First-principles data

CrF6Zn (R-3, no. 148) by PET-OMat-S (machine-learned potential) => unit cell volume (hexagonal axes) 316.4 Å³, number of atoms in the cell 24
Nb2ReS3Se3 (Cm, no. 8) by rVV10 => cell volume 372.9 Å³, number of atoms in the cell 18
GeSi5 (Imm2) by Tersoff (force field) => volume of the unit cell (12 atoms) 245.2 Å³, volume per atom 20.44 Å³
Si2GeC (Cm) by mBEEF => cell volume (Z = 6) 353.5 Å³, volume per atom 14.73 Å³
Al4As4In3P3 (R3m, no. 160) by PET-OMat-S (machine-learned potential) => unit-cell volume (hexagonal axes, Z = 3) 1038 Å³
Ag2AlGaS4 (C2, no. 5) by PBEsol => unit cell volume 333.0 Å³, number of formula units Z 2
CuInPdZr (P42/mmc, no. 131) by optPBE-vdW => cell volume V (8 atoms) 141.8 Å³
SbCrF6 (R-3) by PBEsol (remark: doubtful: two programs disagree under PBEsol) => conventional cell volume (hexagonal axes) 362.7 Å³, number of atoms in the cell 24, volume per atom 15.11 Å³
calcium monotelluride (CaTe) (P63/mmc, no. 194) by r2SCAN+rVV10 => unit cell volume 129.2 Å³, number of atoms in the cell 4
Br4InK3 (I4/mmm, no. 139) by r²SCAN => cell volume V (16 atoms) 578.4 Å³
Heusler Co2MnSn by rev-vdW-DF2 => cell volume V 210.4 Å³, number of atoms in the cell 16, volume per atom 13.15 Å³
rhombohedral elemental bismuth by PET-OMAD-S (machine-learned potential) => volume of the conventional unit cell (hexagonal axes, 6 atoms) 206.5 Å³, volume per atom 34.41 Å³
Cd2HgSSe2 (Cmc21, no. 36) by r²SCAN => conventional cell volume (24 atoms) 669.2 Å³, volume per atom 27.88 Å³
Co3Ti5 (P63/mcm, no. 193) by r²SCAN => unit-cell volume (Z = 2) 224.6 Å³
AlAuTi (I4mm, no. 107) by PBEsol => unit cell volume 95.44 Å³, number of formula units Z 2
TiMo3S6Te2 (P3m1) by r2SCAN+D3(BJ) => volume of the unit cell (Z = 1) 239.2 Å³, volume per atom 19.93 Å³